Computed values

Within r2SCAN, MgSiSe3 (Cm) is found to have a volume of 25.6 Å³ per atom.
Within r2SCAN, Pd3Te8 (R-3m) is found to have a volume of 26.0 Å³ per atom.
Within PBEsol, AgSbS (C2/m) is found to have a volume of 22.7 Å³ per atom.
Within HSE06, YCdCu (I4mm) is found to have a volume of 21.2 Å³ per atom.
Hf4PdPt3 (Pm) was studied in r2SCAN, where its volume equals 18.6 Å³ per atom.
Within HSE06, K2SnSTe2 (P3m1) is found to have a volume of 32.7 Å³ per atom.
InZnBi (Cm) was studied in PET-OMAD-S (machine-learned potential), where its volume equals 24.7 Å³ per atom.
Within OFR2, HfO (P-62m) is found to have a volume of 12.2 Å³ per atom.